DFT results

## SrMgSi2S6 [I4/mcm]
r²SCAN+rVV10 results
total magnetic moment: 0.00 μB/formula unit

## triclinic O12Ti6V [P-1, No. 2]
r²SCAN+U results
total magnetic moment: 5.00 μB/formula unit

## monoclinic CaN [C2/m, No. 12]
hybrid DFT (HSE06) results
total magnetic moment: 0.00 μB/formula unit

## Co2NbGa [Fm-3m]
DFT (r2SCAN) results
total magnetic moment: 2.0 μB/formula unit

## Ta2Ru3Ge [P4/mmm]
DFT (r2SCAN) results
total magnetic moment: 0.00 μB/formula unit

## Bi2OS2 [P4/nmm]
r²SCAN+rVV10 results
total magnetic moment: 0.00 μB/formula unit

## monoclinic CF6O [Cm, No. 8]
r²SCAN+rVV10 results
total magnetic moment: 0.00 μB/formula unit

## orthorhombic Bi2CaO6Si [Cmc2_1, No. 36]
r²SCAN+rVV10 results
total magnetic moment: 0.00 μB/formula unit

## orthorhombic BiSbYb [Cmcm, No. 63]
DFT (PBE) results
total magnetic moment: 0.00 μB/formula unit

## tetragonal Dy2MoO5 [P4/m, No. 83]
DFT (r2SCAN) results
remark: 4f moments left out
total magnetic moment: 0.00 μB/formula unit

## tetragonal Co3Sc2Zr [P4/mmm, No. 123]
r²SCAN+rVV10 results
remark: another spin order may be lower
total magnetic moment: 1.44 μB/formula unit

## Cu2SiS3 [Cmc21]
HSE06+D3 results
total magnetic moment: 0.00 μB/formula unit

## rhombohedral As4O15P4 [R3, No. 146]
r²SCAN+D4 results
total magnetic moment: 0.00 μB/formula unit

## Li3CoMnO5 [C2/m]
DFT (r2SCAN) results
total magnetic moment: 0.00 μB/formula unit

## Ce6TaN8 [Fm-3m]
DFT (r2SCAN) results
total magnetic moment: 4.17 μB/formula unit

## trigonal KNaNb2Se4 [P-3m1, No. 164]
r²SCAN+rVV10 results
total magnetic moment: 0.00 μB/formula unit

## half-Heusler CoMnSb
DFT (PBEsol) results
total magnetic moment: 3.0 μB/formula unit

## orthorhombic Co4Ni3 [Immm, No. 71]
DFT (PBEsol) results
total magnetic moment: 8.51 μB/formula unit

## tetragonal AgCoGa2Ni4 [I4/mmm, No. 139]
PBEsol+SOC results
remark: another spin order may be lower
total magnetic moment: 1.90 μB/formula unit

## Ti3Co [I-42m]
DFT (r2SCAN) results
total magnetic moment: 0.00 μB/formula unit

## CrTe2 [C2/m]
rev-vdW-DF2 results
remark: other calculations of this phase find no net moment
total magnetic moment: 2.41 μB/formula unit

## tetragonal Ba5Mn4O21Y8 [I4/m, No. 87]
r²SCAN+U results
total magnetic moment: 0.00 μB/formula unit

## CrAu5 [Pmmm]
PBEsol+SOC results
total magnetic moment: 0.00 μB/formula unit

## TiCo2Sn [I4/mmm]
DFT (r2SCAN) results
remark: another spin order may be lower
total magnetic moment: 2.0 μB/formula unit